Calculated properties

formula, space group, method, result, measured
Sr2Rh3PdSn4, P-4m2, r²SCAN, shear modulus μ 17.1 GPa; E 48.3 GPa; Poisson ratio (ν) 0.42; mass density 7.85 g/cm^3; bulk modulus −V(∂P/∂V) 94.8 GPa, -
scandium orthoaluminate (ScAlO3), R3c, DFT-LDA, shear modulus μ 108 GPa; E 275 GPa, "ScAlO3 (perovskite, Pnma): shear modulus = 140 GPa (isotropic aggregate)"